{"compound": "VTaGe", "space_group": "Pnma", "method": "r²SCAN", "Ta 5d PDOS per atom integrated over occupied states": 4.1, "E_F-referenced center of mass of the occupied Ta 5d partial DOS [eV]": -2.75, "V 3d PDOS per atom integrated over occupied states": 4.0, "E_F-referenced center of mass of the occupied V 3d partial DOS [eV]": -1.91, "Ge 4s PDOS per atom integrated over occupied states": 1.3, "E_F-referenced center of mass of the occupied Ge 4s partial DOS [eV]": -10.13}
{"compound": "Rb3B12H12Cl", "space_group": "R-3m", "method": "r²SCAN", "Rb 4p PDOS per atom integrated over occupied states": 6.0, "barycentre of the filled part of the Rb 4p band referenced to the valence band edge E_v [eV]": -8.92, "B 2p PDOS per atom integrated over occupied states": 2.5, "H 1s PDOS per atom integrated over occupied states": 1.0, "barycentre of the filled part of the H 1s band referenced to the valence band edge E_v [eV]": -2.87, "Cl 3p PDOS per atom integrated over occupied states": 5.8}